Simulation summary

We ran PET-MAD-S 1.6 (machine-learned potential) on Hg5Cu intermetallic (space group P4/mmm, no. 123) and found that its volume of the conventional unit cell (Z = 1) is 136.3 Å³ and its volume per atom is 22.72 Å³.